Simulation summary

Task: estimate the r2SCAN meta-GGA result for rhombohedral Ni12O13 (nickel oxide) in R-3, No. 148.
Answer: net magnetic moment 0.00 μB/formula unit

Task: estimate the DFT (PBEsol) result for tetragonal Sr2MnO2Cl2 in I4/mmm, No. 139 (remark: other calculations of this phase find no net moment).
Answer: magnetic moment 4.21 μB per formula unit

Q: What does AM05 give for TiCr2AlC2 in P63/mmc (remark: other calculations of this phase find no net moment)?
A: The total magnetic moment is 1.83 μB per formula unit.

Task: estimate the RPBE result for LaMnFeGe2 in I-4m2 (remark: doubtful; other calculations of this phase find no net moment).
Answer: net magnetic moment 2.43 μB/formula unit

Task: estimate the r2SCAN meta-GGA result for trigonal Sr2NiMnO6 (strontium nickel manganese oxide) in P-3m1, No. 164.
Answer: total spin moment per formula unit 0.00 μB

Task: estimate the DFT (PBEsol) result for Sc2HgC in R-3m.
Answer: total moment μ_tot 0.21 μB per formula unit

Task: estimate the r2SCAN meta-GGA result for Pd3PtBi4 in Cm.
Answer: net moment per formula unit 0.00 μB

Task: estimate the r²SCAN+D4 result for orthorhombic AgBiCuSbS4 in Pmn2_1, No. 31.
Answer: total magnetic moment 0.00 μB per formula unit

Task: estimate the r2SCAN meta-GGA result for tetragonal Cu2PS4 in I-42m, No. 121.
Answer: net magnetic moment 0.85 μB per formula unit

Q: What does r2SCAN meta-GGA give for monoclinic YHfTaO6 (yttrium hafnium tantalum oxide) in P2_1/c, No. 14?
A: The magnetic moment per formula unit is 0.00 μB.

Task: estimate the r²SCAN+rVV10 result for monoclinic Rb3Ac2NpSe6 (rubidium actinium neptunium selenide) in C2/m, No. 12.
Answer: magnetic moment 4.00 μB per formula unit

Task: estimate the r2SCAN meta-GGA result for orthorhombic Sc5Co5Ga intermetallic in Cmcm, No. 63.
Answer: total spin moment 0.00 μB/formula unit